We ran r2SCAN+rVV10 on LaLuO3 (Pnma) and found that its cell volume V (Z = 4) is 289.8 Å³.
When PbGe (F-43m) is calculated with revPBE, the cell volume V is 272.5 Å³ and the number of atoms in the cell is 8.
When ThOS (#129) is calculated with HSE06+D3, the cell volume V (Z = 2) is 102.5 Å³.
We ran r2SCAN on Ni4PtPd2Fe (#10) and found that its cell volume V is 302.4 Å³ and its number of formula units Z is 3.
We ran r2SCAN on ordered Ga1.5Al0.5NAs (#6) and found that its cell volume V is 129.9 Å³ and its number of atoms in the cell is 8.
When SrBr2 (Pbcn) is calculated with r2SCAN, the cell volume V is 456.5 Å³, the number of atoms in the cell is 12 and the volume per atom is 38.04 Å³.
We ran MACE-MPA-0 (machine-learned potential) on TiAlCN (#160) and found that its cell volume V (hexagonal axes) is 114.6 Å³, its number of atoms in the cell is 12 and its volume per atom is 9.550 Å³.
When K2Se (#194) is calculated with MACE-MPA-0 (machine-learned potential), the cell volume V is 196.5 Å³ and the number of formula units Z is 2.
When In2Au2Mg3Ge2 (#8) is calculated with MACE-MPA-0 (machine-learned potential), the cell volume V is 385.4 Å³, the number of formula units Z is 2 and the volume per atom is 21.41 Å³.
When TiAl3-type InPd3 (#139) is calculated with WC, the cell volume V (8 atoms) is 126.0 Å³ and the volume per atom is 15.75 Å³.
When CuPt7 (#225) is calculated with r2SCAN, the cell volume V (Z = 4) is 475.5 Å³.
When ZnSbAs (#33) is calculated with r2SCAN+D4, the cell volume V (12 atoms) is 319.4 Å³ and the volume per atom is 26.62 Å³.
We ran PBEsol+D3 on InRb2Br5 (#123) and found that its cell volume V is 295.2 Å³ and its number of formula units Z is 1.
We ran SevenNet-0 (machine-learned potential) on ThCa2S4 (#65) and found that its cell volume V (Z = 2) is 385.8 Å³.
We ran PBE on Cs2AcBr5 (Cmcm) and found that its cell volume V (32 atoms) is 1450 Å³.
When NbScO4 (#15) is calculated with optPBE-vdW, the cell volume V (24 atoms) is 271.3 Å³ and the volume per atom is 11.30 Å³.